First-principles data

[HSEsol] Mg3Ge9B36C (space group R3m, #160): heat of formation = -0.09 eV per atom
[r2SCAN] CrNi3Se4 (space group P-43m, #215): heat of formation = -0.39 eV per atom
[r2SCAN] DyCuIn (space group P-62m): heat of formation = -0.51 eV per atom
[r2SCAN] Nb48Si15As (space group P1, #1): heat of formation = -0.48 eV per atom